Computed values

With r²SCAN, we obtain for KAmO3 (Pm-3m) a ΔE to next VB (same spin) of 0.32 eV.
With r2SCAN+rVV10, we obtain for Zn2P2S6 (zinc phosphorus trisulfide) (C2/m) a hole DOS effective mass of 1.7 m₀, a valence-band effective DOS at 300 K of 5.5e+19 per cm³ and an energy offset between the first and second valence bands of 0.40 eV.
Calculations on C5H11NO2S (C2/c) with r2SCAN+rVV10 yield a Vzz at the N nucleus of 2.84 ×10²¹ V/m², a ηQ(N) of 0.13, an abs(CQ) for N of 1.40 MHz, a highest zero-field quadrupole resonance frequency of the N nuclei of 1.10 MHz, a Vzz at the S nucleus of -26.9 ×10²¹ V/m² and a ηQ(S) of 0.59.
Calculations on BaCuSi2P3 (P21/m) with r²SCAN yield an average volume per atom of 22 Å³/atom.
With r²SCAN, we obtain for Ba2Ga3Al4Ge (P-4m2) a resistivity–mean free path product along the worst axis of 101 ×10⁻¹⁶ Ω m².
With r²SCAN, we obtain for Sr2IrCuGa4 (Amm2) an abs. cross section per particle volume (small sphere in water, 400–700 nm) of 24 μm²/μm³ and an abs. cross section per particle volume (small sphere in water, 700–1350 nm) of 5.4 μm²/μm³.
With r2SCAN+rVV10 with HSE06 band edges, we obtain for Pm-3n W(100) on Fm-3m MgS(100), fit 2 (remark: this method failed a lab check: a barrier's change between two metals on one substrate) a φBn of 0.952 eV and a φBp of 2.88 eV.
With PET-OMat-S (machine-learned potential), we obtain for a neutral V(S) center (site 3 of 4) in Hg3Zn4S7 (I-4m2) (28-atom supercell, elemental reference states) a defect formation enthalpy ΔHf of 1.6 eV.